Simulation summary

Within r2SCAN, NaPm(SO<sub>4</sub>)<sub>2</sub> (P2<sub>1</sub>/m, monoclinic) is found to have a mean electron effective mass of 2.70 electron masses.
TiMo2S8 (P-3m1) was studied in rev-vdW-DF2 (remark: doubtful: the gap is so narrow that the bands may be inverted), where its mean electron effective mass equals 2.82 electron masses.
PbC<sub>12</sub>N<sub>4</sub>H<sub>10</sub>Cl<sub>2</sub> (P-1, triclinic) was studied in r2SCAN+rVV10, where its mean electron effective mass equals 2.80 electron masses.
Within r2SCAN, the strontium calcium mercury fluoride SrCa<sub>2</sub>HgF<sub>8</sub> (Pmmm, orthorhombic) is found to have a mean electron effective mass of 0.90 electron masses.
Ca<sub>2</sub>MnSbO<sub>6</sub> (C2/m, monoclinic) (+3.6% [001]/[010] shear strain) was studied in r2SCAN+rVV10 (remark: not the ground state), where its mean electron effective mass equals 1.19 electron masses.
Within r2SCAN, Cm<sub>6</sub>ReO<sub>12</sub> (R-3, rhombohedral) is found to have a mean electron effective mass of 28.00 electron masses.
Within r2SCAN+rVV10, C<sub>7</sub>H<sub>8</sub>BNO<sub>2</sub> (P2<sub>1</sub>2<sub>1</sub>2<sub>1</sub>, orthorhombic) is found to have a mean electron effective mass of 7.10 electron masses.
Within r2SCAN, the lutetium yttrium oxide Lu<sub>11</sub>Y<sub>5</sub>O<sub>24</sub> (P1, triclinic) is found to have a mean electron effective mass of 0.49 electron masses.
CaMnP4O12 (C2/c, #15) was studied in r2SCAN+U, where its mean electron effective mass equals 0.54 electron masses.
Within PBEsol, the strontium lead gallium oxide SrPb<sub>3</sub>Ga<sub>4</sub>O<sub>10</sub> (P1, triclinic) is found to have a mean electron effective mass of 0.40 electron masses.
Within r2SCAN+U+rVV10, Rb2MnI5 (I4mm) is found to have a mean electron effective mass of 0.70 electron masses.
Within r2SCAN, SrAg2GeS4 (I222) is found to have a mean electron effective mass of 0.26 electron masses.
Within optB88-vdW, ordered WTe<sub>0.25</sub>Se<sub>1.75</sub> (Cm, monoclinic) (remark: doubtful) is found to have a mean electron effective mass of 0.51 electron masses.
the calcium nickel ruthenium oxide CaNi<sub>2</sub>RuO<sub>6</sub> (R3, rhombohedral) was studied in r2SCAN+U, where its mean electron effective mass equals 8.20 electron masses.
Na<sub>4</sub>CoTeO<sub>6</sub> (P2/c, monoclinic) was studied in r2SCAN+U, where its mean electron effective mass equals 0.46 electron masses.
Within r2SCAN+U, the lithium manganese chromium oxide Li<sub>3</sub>Mn<sub>2</sub>Cr<sub>2</sub>O<sub>8</sub> (P-1, triclinic) is found to have a mean electron effective mass of 2.20 electron masses.
Within rSCAN, orthorhombic BeSiN<sub>2</sub> (under biaxial strain of +1.5% in the (001) plane, other dimensions fixed) is found to have a mean electron effective mass of 0.48 electron masses.
the lutetium titanium oxide Lu<sub>2</sub>TiO<sub>5</sub> (Cmcm, orthorhombic) was studied in r2SCAN, where its mean electron effective mass equals 5.40 electron masses.
ordered CsNa<sub>0.5</sub>Li<sub>0.5</sub>Te<sub>0.25</sub>Se<sub>0.75</sub> (Fmm2, orthorhombic) was studied in PBEsol, where its mean electron effective mass equals 0.24 electron masses.
Within HSE06, ordered CuGa<sub>0.5</sub>Al<sub>0.5</sub>S<sub>2</sub> (I-4, tetragonal) (+1.5% strain applied along the [110] axis) is found to have a mean electron effective mass of 0.23 electron masses.
Mg<sub>2</sub>ZrGeO<sub>6</sub> (R3, rhombohedral) was studied in HSE06, where its mean electron effective mass equals 1.00 electron masses.
In4GaAsP4 (R3m) was studied in r2SCAN, where its mean electron effective mass equals 0.07 electron masses.
EuYSi<sub>2</sub>O<sub>7</sub> (C2, monoclinic) was studied in r2SCAN, where its mean electron effective mass equals 12.00 electron masses.
Within r2SCAN+rVV10, LaCuPCl (R-3m) is found to have a mean electron effective mass of 0.80 electron masses.
Within r2SCAN+U+rVV10, the magnesium titanium iodide MgTiI<sub>4</sub> (P2/m, monoclinic) is found to have a mean electron effective mass of 5.00 electron masses.
the silver palladium iridium fluoride AgPdIrF<sub>6</sub> (P4<sub>2</sub>nm, tetragonal) was studied in r2SCAN, where its mean electron effective mass equals 20.00 electron masses.
LiAlSnSe4 (I-4) was studied in PBEsol, where its mean electron effective mass equals 0.22 electron masses.
Within r2SCAN+U, the barium manganese iridium oxide Ba<sub>2</sub>MnIrO<sub>6</sub> (Fm-3m, cubic) is found to have a mean electron effective mass of 2.90 electron masses.
Na2AuCl (Fm-3m) was studied in r2SCAN, where its mean electron effective mass equals 0.31 electron masses.
Within r2SCAN, SrZrTeO<sub>6</sub> (P312, trigonal) is found to have a mean electron effective mass of 0.61 electron masses.
Within r2SCAN+rVV10, the francium potassium thallium chloride Fr<sub>2</sub>KTl<sub>3</sub>Cl<sub>6</sub> (Amm2, orthorhombic) (remark: doubtful: this method may have relaxed the cell to another structure than the given one) is found to have a mean electron effective mass of 0.67 electron masses.
the potassium manganese telluride K<sub>2</sub>MnTe<sub>2</sub> (Ibam, orthorhombic) was studied in r2SCAN+rVV10, where its mean electron effective mass equals 5.80 electron masses.